Computed values

| Formula | Space group | System | Theory | Remark | Result |
|---|---|---|---|---|---|
| Co2FePtNi4Pd4 | P1, No. 1 | - | DFT-PBEsol | - | density 11.41 g/cc; mean NN distance 2.536 angstrom; a-axis length 5.206 angstrom; lattice parameter b 5.231 angstrom; lattice parameter c 6.333 angstrom; mean Co-site bond distance (CN = 12) 2.607 angstrom |
| Rb4AuH2F | P2/m | - | r²SCAN+rVV10 | - | main component Vzz of the EFG tensor at F -0.52 ×10²¹ V/m²; (Vxx − Vyy)/Vzz at the F site 0.21 |
| LaPt3Al2 | P6/mmm, No. 191 | (10-10) surface plane, top layer half a layer of LaPt, then Al | DFT-r2SCAN | - | vacuum work function 3.58 eV |
| Hg5ZnSeTe5 | P1, No. 1 | As(Te) (site 4 of 5), 1 in 15 | DFT-HSE06 | - | calculated E_gap (HOMO-LUMO) 0.000 eV |
| Ca(IO3)2·H2O | P21/c | - | DFT-r2SCAN | - | hole effective mass along a 1.2 m₀; hole effective mass along the b axis 4.9 m₀; hole effective mass perpendicular to the ab plane 23 m₀ |
| Er2SeS2 | Immm, No. 71 | - | r²SCAN+rVV10 | - | lattice thermal conductivity along the most conductive direction at 300 K (BTE, r2SCAN) 8.36 W/m·K |
| Pb4SnSe2Te3 | R3m, No. 160 | - | PET-OMAD-S (machine-learned potential) | without LO-TO splitting | top zone-centre optical mode 141 1/cm |
| NdPdAs | P6_3/mmc, No. 194 | - | DFT-r2SCAN | - | main component Vzz of the EFG tensor at As -6.89 ×10²¹ V/m²; (Vxx − Vyy)/Vzz at the As site 0.00; size of the As NMR quadrupolar coupling CQ 51.8 MHz; highest nuclear quadrupole resonance frequency of arsenic 25.9 MHz |